First-principles data

Fe2Pt5Ga (Pbam) by r²SCAN => volume of the unit cell 232.2 Å³, number of formula units Z 2